| compound | space group | system | method | remark | result |
|---|---|---|---|---|---|
| Rb2NbI6O18 | R-3 | - | r²SCAN shifted to the HSE06 gap | - | RI (long-wavelength limit) 2.05; high-frequency dielectric constant ε∞ 4.19; refractive index at 589 nm 2.16; long-wavelength birefringence 0.107; 589 nm birefringence 0.243; energy at which direct absorption first reaches 1 per micrometre 1.61 eV |
| C26H32N2NiO2S4 | P-1 | - | r²SCAN+rVV10 | - | stiffness coefficient c44 8.7 GPa; stiffness coefficient c55 6.2 GPa; stiffness coefficient c66 8.0 GPa; stiffness coefficient c14 5.7 GPa; stiffness coefficient c15 -1.6 GPa; stiffness coefficient c16 -4.7 GPa |
| VAcOSe2 | C2/m | - | r²SCAN | - | total ms (with SOC) 2.01 μB per formula unit |
| HfMn3N | Pm-3m | - | r²SCAN | - | modulus of rigidity (G) 81 GPa; Young's modulus E 205 GPa |
| NaAlSn2F8 | P-1 | - | r²SCAN | - | volume 15.2 Å³ per atom |
| monoclinic HfO2 | - | defect pair of a F interstitial and a H interstitial | PBE0 | F_i–H_i can rearrange into a lower defect; the host may rearrange around F_i(0); F_i can rearrange into a lower defect | binding energy of the complex (positive if bound) for F_i (q = 0) + H_i (q = +1) -> (F_i–H_i) (q = +1) 0.37 eV |
| Pt2BaAs2 | P2_1/m | - | r²SCAN | - | ε2 at 3 eV excluding the intraband (Drude) term 9.3; ε2 at 5 eV excluding the intraband (Drude) term 8.0 |
| Sn2HfS4Se2 | C2/m | two-dimensional crystal, 3L | optB86b-vdW | - | surface IP 6.14 eV |
| Ir4Fe | C2/m | -3% (001) biaxial strain | DFT-LDA | - | net magnetic moment μ 0.00 μB per atom |
| SrNiO3 | Pm-3m | - | r²SCAN+U | - | Ni magnetic moment 1.09 Bohr magnetons; O magnetic moment -0.36 Bohr magnetons |
| LiSrGaP2 | C2/m | - | r²SCAN | - | formation energy per atom -0.91 eV/atom |
| SnCSi6 | Cm | - | HSE | doubtful: the cell and its end members may not have kept one structure | SnSi3–CSi3 mixing energy (Cm endmembers as reference) 178.3 meV atom⁻¹ |
| W2B | I4/mcm | - | optB88-vdW | - | DOS within ~0.2 eV of EF 0.576 states/eV per atom |
| Cr2ZrSiC4 | P3m1 | - | MS-PBEl | - | volume 11.6 Å³ per atom |
| Ca2RhZrO6 | P21/c | at 600 K | r²SCAN | - | cubic force at classical thermal amplitudes (% of harmonic) 22; four-phonon percentage of the total scattering rate of heat-carrying phonons 13; 100 × κC/(κP + κC) 22 |
| La6RuSb2 | P-62m | - | r²SCAN+rVV10 | - | mass density 7.06 g/cm3 |
| 6H-perovskite MgBa3Sb2O9 | - | Sb vacancy | r²SCAN with HSE06 band edges | - | ZPL energy for hole capture by the -2 charge state 2.57 eV; Franck–Condon relaxation energy on hole trapping by the -2 charge state 1.62 eV; ⟨ħω⟩ (h⁺ capture, initial q = -2) 27 meV; lower-bound Huang-Rhys factor for capture of a hole by the defect with charge -2 59.3; classical activation barrier to radiationless hole capture at a centre of charge -2 0.14 eV; PL peak position for radiative hole capture by the -2 charge state 0.95 eV |
| K2N3Br | P4/mbm | - | PET-OMat-S (machine-learned potential) | - | minimum optical phonon frequency ω_min at the Γ point (imaginary modes negative) 31.31 cm-1 |
| CaAg2C2O6 | R-3 | - | r²SCAN | - | valence-band separation Ev1 − Ev2 0.02 eV |
| HgSO4 | Pmn2_1 | - | r²SCAN | - | upper bound on the polarization switching barrier 67.3 meV atom⁻¹; upper bound to the double-well depth of the polar distortion 67.3 meV atom⁻¹; excess energy of the non-polar reference phase over the polar crystal 67.3 meV atom⁻¹ |
| Y2O5C | Cmcm | - | r²SCAN | - | energy above the ground-state hull 32 meV atom⁻¹; atomization energy per atom 6.82 eV/atom; mass density 4.62 g/cm3 |
| Sr3SiO | Pnma | - | r²SCAN | - | high-frequency dielectric constant ε∞ 11.06; wavenumber of the lowest optical phonon at the Γ point 35 cm-1; highest Γ-point phonon frequency including LO–TO splitting 367 cm-1; average polar-mode frequency ⟨ω⟩ 148 cm-1 |
| Al4AgSr3 | Pmmn | - | r²SCAN | - | color coordinate L* 78; redness (a*) 0.00; color parameter b* 5; C* (CIELAB color) 5 |
| Er3Co2Ge4 | C2/m | - | r²SCAN | - | volume 18.2 Å³ per atom |
| Bi3S4Cl | C2/m | - | r²SCAN+rVV10 shifted to the HSE06 gap | - | RI (long-wavelength limit) 3.44; high-frequency dielectric constant ε∞ 11.8; refractive index at 589 nm 4.32; long-wavelength birefringence 0.180; 589 nm birefringence 0.678; energy at which direct absorption first reaches 1 per micrometre 1.67 eV |
| Ru4TaY3 | P4/mmm | - | r²SCAN | - | bulk modulus B 148 GPa |
| δ-SrSiO3 | - | - | r²SCAN | - | modulus of rigidity (G) 36 GPa; Young's modulus E 93 GPa |
| LaYScAlO6 | Pc | (100) surface | r²SCAN | - | surface energy γ 1.48 J/m2 |
| wurtzite BeSe | - | Cu interstitial | r²SCAN with HSE06 band edges | - | unpaired-spin count for q = +1 0.00; unpaired-spin count for q = 0 1; unpaired-spin count for q = -1 0.00 |
| PuInSr2O6 | P2_1/c | - | r²SCAN+U | - | formation energy per atom -2.91 eV/atom |
| CuAs2O6 | C2/m | - | r²SCAN+U+rVV10 | - | mass density 5.83 g/cm3; ΔE vs. competing phases -39 meV atom⁻¹ |
| Ba5GeBi2 | Pnma | - | r²SCAN+rVV10 | - | unsigned quadrupole coupling constant (QCC) of Bi 106 MHz; highest-frequency Bi NQR line 16.6 MHz |